[DFT-LDA] CoNiSnSi (space group P4mm): conventional cell volume = 53.02 Å³, number of formula units Z = 1, volume per atom = 13.25 Å³